Simulation summary

| formula | space group | case | functional | net magnetic moment [μB per atom] |
|---|---|---|---|---|
| FeCoPd2 | I4/mmm | (100) surface, 5.6 Å film | PBEsol | 1.46 |